First-principles data

tetragonal Na2SrCdSb2 (space group P-4m2, no. 115) / r2SCAN (remark: doubtful) / directional harmonic mean hole mass ⟨1/m_h*⟩⁻¹: 1.768 m_e
tetragonal Sr12Al14O33 (space group I-4, no. 82) / r2SCAN / Al 3p orbital occupancy per atom: 0.7 / normalized first moment of the occupied Al 3p projected density of states about the VBM: -4.74 eV / O 2p orbital occupancy per atom: 5.3 / normalized first moment of the occupied O 2p projected density of states about the VBM: -3.70 eV
orthorhombic Mg2Pd8Se (space group Immm, no. 71) / r2SCAN / plasma energy: 3.50 eV / root mean square (RMS) electron velocity on the Fermi surface: 4.59 ×10⁵ m/s / λ × ρ_0: 19.5 ×10⁻¹⁶ Ω m² / minimum plasma frequency: 3.37 eV / maximum plasma energy ħω_p: 3.63 eV / product of resistivity and electron mean free path along the most favourable axis: 18.5 ×10⁻¹⁶ Ω m²
tetragonal ScAu8Zn4 (space group I4/mmm, no. 139) / r2SCAN / cell volume per atom: 17 Å^3/atom